DFT results

formula; symmetry; theory; result
GaAlAsP; No. 160; r²SCAN; "cell volume V (hexagonal axes) 259.2 Å³; number of atoms in the cell 12"
Mg₃IrAl₃Ge₂; No. 189; r²SCAN; "unit cell volume (Z = 1) 156.6 Å³; volume per atom 17.40 Å³"